Computed values

Within r²SCAN, Eu3GaO6 [Cmc21] (600 K) is found to have a frequency below which heat is carried (50%) of 51 cm-1 and a frequency below which heat is carried (90%) of 132 cm-1.